Computed values

r²SCAN run on K2H2Se [C2/c] (remark: has imaginary modes) finished: highest phonon frequency ω_max = 4243 1/cm
r2SCAN+U run on BaSrNiWO6 [F-43m] finished: highest phonon frequency ω_max = 842 1/cm, centroid of the phonon DOS = 313 1/cm, Debye temp. (from avg. phonon frequency) = 601 K, largest frequency gap in the phonon band structure = 89 1/cm, phonon zero-point energy EZP = 58.2 meV atom⁻¹, specific heat cv at 298 K = 0.355 J/g·K
r²SCAN run on BiMgO3 [R3] finished: highest phonon frequency ω_max = 616 1/cm, highest long-wavelength LO phonon frequency ωLO = 612 1/cm, centroid of the phonon DOS = 316 1/cm, Debye temp. (from avg. phonon frequency) = 605 K, largest frequency gap in the phonon band structure = 21 1/cm, phonon zero-point energy EZP = 58.7 meV atom⁻¹
r²SCAN run on HfNiSi [Pnma] (remark: may be too low, without LO-TO splitting) finished: highest phonon frequency ω_max = 419 1/cm
r²SCAN run on CaPtO3 [Cmcm] finished: highest phonon frequency ω_max = 694 1/cm, highest long-wavelength LO phonon frequency ωLO = 694 1/cm, centroid of the phonon DOS = 371 1/cm, Debye temp. (from avg. phonon frequency) = 711 K, largest frequency gap in the phonon band structure = 0 1/cm, phonon zero-point energy EZP = 68.9 meV atom⁻¹
r2SCAN+rVV10 run on ordered Hg0.5Cd0.5S [Pna2_1] finished: highest phonon frequency ω_max = 298 1/cm, highest long-wavelength LO phonon frequency ωLO = 298 1/cm, centroid of the phonon DOS = 161 1/cm, Debye temp. (from avg. phonon frequency) = 309 K, largest frequency gap in the phonon band structure = 81 1/cm, phonon zero-point energy EZP = 30.0 meV atom⁻¹
r²SCAN run on Ca3AlN3 [P21/c] finished: highest phonon frequency ω_max = 742 1/cm, highest long-wavelength LO phonon frequency ωLO = 742 1/cm, centroid of the phonon DOS = 339 1/cm, Debye temp. (from avg. phonon frequency) = 651 K, largest frequency gap in the phonon band structure = 22 1/cm, phonon zero-point energy EZP = 63.1 meV atom⁻¹
r2SCAN+rVV10 run on Rb3K3SrI8 [R-3m] finished: highest phonon frequency ω_max = 143 1/cm, highest long-wavelength LO phonon frequency ωLO = 143 1/cm, centroid of the phonon DOS = 72 1/cm, Debye temp. (from avg. phonon frequency) = 139 K, largest frequency gap in the phonon band structure = 0 1/cm, phonon zero-point energy EZP = 13.5 meV atom⁻¹
r²SCAN run on RuIrF6 [P312] finished: highest phonon frequency ω_max = 590 1/cm, highest long-wavelength LO phonon frequency ωLO = 590 1/cm, centroid of the phonon DOS = 318 1/cm, Debye temp. (from avg. phonon frequency) = 610 K, largest frequency gap in the phonon band structure = 81 1/cm, phonon zero-point energy EZP = 59.2 meV atom⁻¹
r2SCAN+rVV10 run on Sn5Se4S [C2/m] (remark: may be too low, without LO-TO splitting) finished: highest phonon frequency ω_max = 195 1/cm
r2SCAN+U run on MgWF6 [R-3] finished: highest phonon frequency ω_max = 671 1/cm, highest long-wavelength LO phonon frequency ωLO = 664 1/cm, centroid of the phonon DOS = 284 1/cm, Debye temp. (from avg. phonon frequency) = 544 K, largest frequency gap in the phonon band structure = 53 1/cm, phonon zero-point energy EZP = 52.7 meV atom⁻¹
r²SCAN run on La2Hf2O5S2 [I4/mmm] finished: highest phonon frequency ω_max = 962 1/cm, highest long-wavelength LO phonon frequency ωLO = 962 1/cm, centroid of the phonon DOS = 282 1/cm, Debye temp. (from avg. phonon frequency) = 541 K, largest frequency gap in the phonon band structure = 85 1/cm, phonon zero-point energy EZP = 52.5 meV atom⁻¹